We ran rigid-ion Morse (force field) on scheelite-type zirconium(IV) silicate (+2.4% equibiaxial strain in (001)) and found that its E(ε) − E(0) is 20.39 meV atom⁻¹ and its ⟨σ_∥⟩ (tension positive) is 13.03 GPa. We ran GGA-PBEsol on monoclinic LaScTa2O8 [C2] (-1% equibiaxial strain in (100)) and found that its E(ε) − E(0) is 2.361 meV atom⁻¹ and its ⟨σ_∥⟩ (tension positive) is -3.148 GPa. When Sr2AlNbO6 [Fm-3m] (+1% biaxial strain in the (001) plane) is calculated with r²SCAN, the E(ε) − E(0) is 2.315 meV atom⁻¹ and the ⟨σ_∥⟩ (tension positive) is 3.347 GPa. When In4Ga2As3Sb3 [P3m1] (+1% uniaxial strain along [1-100]) is calculated with PET-OMat-S (machine-learned potential), the E(ε) − E(0) is 0.520 meV atom⁻¹ and the σ (uniaxial, tension positive) is 0.518 GPa. We ran HISS on tetragonal Mg4Mn4Si3Ge [I4mm] (+1.5% [110] uniaxial strain, lateral dimensions fixed) (remark: not the ground state; doubtful) and found that its E(ε) − E(0) is 1.420 meV atom⁻¹ and its σ (uniaxial, tension positive) is 1.783 GPa. When rhombohedral Ga3AlP2Sb2 [R3m] (uniaxial [11-20] strain of +2.4%) is calculated with r²SCAN, the E(ε) − E(0) is 3.804 meV atom⁻¹ and the σ (uniaxial, tension positive) is 2.166 GPa. When monoclinic Li2SnGeSe3S [Cm] (+1.6% equibiaxial strain in (100)) is calculated with SevenNet-0 (machine-learned potential), the E(ε) − E(0) is 1.782 meV atom⁻¹ and the ⟨σ_∥⟩ (tension positive) is 0.733 GPa. We ran GGA-PBEsol on tetragonal GeSiO4 [P-42_1m] (-0.8% equibiaxial strain in (100)) and found that its E(ε) − E(0) is 1.800 meV atom⁻¹ and its ⟨σ_∥⟩ (tension positive) is -3.854 GPa. We ran BEEF-vdW on anatase hafnium(IV) oxide [I4_1/amd] (+2% [001] uniaxial strain, lateral dimensions fixed) and found that its E(ε) − E(0) is 3.503 meV atom⁻¹ and its σ (uniaxial, tension positive) is 4.267 GPa. When orthorhombic titanium monoboride [Pnma] (+2.4% (010) biaxial strain, out-of-plane dimension fixed) is calculated with CHGNet 0.3.0 (machine-learned potential), the E(ε) − E(0) is 13.78 meV atom⁻¹ and the ⟨σ_∥⟩ (tension positive) is 8.075 GPa. We ran GGA-PBEsol on delafossite YCuO2 [R-3m] (+1.5% shear strain between [11-20] and [1-100]) and found that its E(ε) − E(0) is 0.649 meV atom⁻¹ and its σ_shear is 0.907 GPa. We ran r²SCAN+D3(BJ) on beta-gallium monoselenide [P6_3/mmc] (uniaxial [11-20] strain of -2%) and found that its E(ε) − E(0) is 3.188 meV atom⁻¹ and its σ (uniaxial, tension positive) is -2.034 GPa. We ran r²SCAN+rVV10 on CdI2-type stannic selenide (uniaxial [11-20] strain of +4.5%) and found that its E(ε) − E(0) is 14.39 meV atom⁻¹ and its σ (uniaxial, tension positive) is 3.721 GPa. We ran HSE on tetragonal AgCuZnGeTe4 [I-4] (+0.75% equibiaxial strain in (001)) and found that its E(ε) − E(0) is 0.563 meV atom⁻¹ and its ⟨σ_∥⟩ (tension positive) is 0.418 GPa. When zinc blende aluminium arsenide (uniaxial [110] strain of -1.5%) is calculated with GFN1-xTB (tight binding), the E(ε) − E(0) is 1.208 meV atom⁻¹ and the σ (uniaxial, tension positive) is -1.220 GPa. When Cu3PSe4 [Pmn21] (-1% biaxial strain in the (001) plane) is calculated with r²SCAN, the E(ε) − E(0) is 2.034 meV atom⁻¹ and the ⟨σ_∥⟩ (tension positive) is -1.473 GPa. We ran PET-OMAD-S (machine-learned potential) on orthorhombic MgTi2O4 [Cmcm] (+3% equibiaxial strain in (001)) and found that its E(ε) − E(0) is 20.00 meV atom⁻¹ and its ⟨σ_∥⟩ (tension positive) is 10.39 GPa. When tetragonal MgCd2S2Se [I-4m2] (+2.4% equibiaxial strain in (001)) is calculated with GGA-PBEsol, the E(ε) − E(0) is 3.626 meV atom⁻¹ and the ⟨σ_∥⟩ (tension positive) is 0.982 GPa. We ran MACE-MPA-0 (machine-learned potential) on orthorhombic Sn5Pb2Si3 [Imm2] (+0.5% equibiaxial strain in (001)) (remark: doubtful: it relaxed to a cell whose proportions differ from the given one's by over 8%) and found that its E(ε) − E(0) is 0.104 meV atom⁻¹ and its ⟨σ_∥⟩ (tension positive) is 0.107 GPa. When monoclinic Fe9CoPt2 [C2/m] (+4.5% (001) biaxial strain, out-of-plane dimension fixed) is calculated with EAM (force field), the E(ε) − E(0) is 63.00 meV atom⁻¹ and the ⟨σ_∥⟩ (tension positive) is 16.92 GPa. We ran r²SCAN on trigonal InAlP2 [P3m1] (-1.5% equibiaxial strain in (0001)) and found that its E(ε) − E(0) is 5.699 meV atom⁻¹ and its ⟨σ_∥⟩ (tension positive) is -2.699 GPa. When tetragonal Si3Ge7 [I-4m2] (uniaxial [100] strain of +0.8%) is calculated with GFN1-xTB (tight binding), the E(ε) − E(0) is 0.470 meV atom⁻¹ and the σ (uniaxial, tension positive) is 0.782 GPa. When B19 TiPt (uniaxial [010] strain of +1.5%) is calculated with MEAM (force field), the E(ε) − E(0) is 1.411 meV atom⁻¹ and the σ (uniaxial, tension positive) is 1.837 GPa. When rhombohedral CsInI3 [R-3] (-1.5% equibiaxial strain in (0001)) is calculated with CHGNet 0.3.0 (machine-learned potential), the E(ε) − E(0) is 0.422 meV atom⁻¹ and the ⟨σ_∥⟩ (tension positive) is -0.090 GPa. We ran r²SCAN+D3(BJ) on tetragonal CuBS2 [I-42d] (+3% equibiaxial strain in (110)) and found that its E(ε) − E(0) is 19.93 meV atom⁻¹ and its ⟨σ_∥⟩ (tension positive) is 7.361 GPa. We ran GGA-PBEsol on monoclinic Cu4ScInAl2S4Se4 [C2] (+1% equibiaxial strain in (100)) and found that its E(ε) − E(0) is 1.319 meV atom⁻¹ and its ⟨σ_∥⟩ (tension positive) is 1.084 GPa. We ran SevenNet-0 (machine-learned potential) on sinoite (disilicon dinitride oxide) (shear strain of +3.6% between the [100] and [010] directions) and found that its E(ε) − E(0) is 3.568 meV atom⁻¹ and its σ_shear is 2.608 GPa. When monoclinic C6N6O3 [P2_1] (+0.75% equibiaxial strain in (001)) is calculated with rVV10, the E(ε) − E(0) is 0.093 meV atom⁻¹ and the ⟨σ_∥⟩ (tension positive) is 0.081 GPa. When monoclinic PbTi3O7 [P2_1/m] (uniaxial [100] strain of -2%) is calculated with r²SCAN, the E(ε) − E(0) is 3.110 meV atom⁻¹ and the σ (uniaxial, tension positive) is -3.934 GPa. When rhombohedral MgZnSe2 [R3m] (-3.6% (0001) biaxial strain, out-of-plane dimension fixed) is calculated with r²SCAN, the E(ε) − E(0) is 28.69 meV atom⁻¹ and the ⟨σ_∥⟩ (tension positive) is -5.574 GPa. We ran Tersoff (force field) on wurtzite SiGe [P6_3mc] (-1.2% equibiaxial strain in (0001)) and found that its E(ε) − E(0) is 3.928 meV atom⁻¹ and its ⟨σ_∥⟩ (tension positive) is -2.508 GPa. We ran rev-vdW-DF2 on tetragonal GaAl3P2Sb2 [P-4m2] (+2% [001] uniaxial strain, lateral dimensions fixed) and found that its E(ε) − E(0) is 2.874 meV atom⁻¹ and its σ (uniaxial, tension positive) is 1.811 GPa.